Calculated properties

DFT-PBEsol run on RbCoBiCl6 (space group P312), ferromagnetically ordered finished: magnetic moment = 0.33 μ_B/atom
DFT (r2SCAN) run on In2CO (space group R-3m) finished: density = 7.209 g/cc, mean nearest-neighbor separation = 2.241 angstrom, cell length a = 3.477 angstrom, unit cell dimension c = 34.01 angstrom, average distance from the In site to the atoms in its nearest-neighbour shell = 2.313 angstrom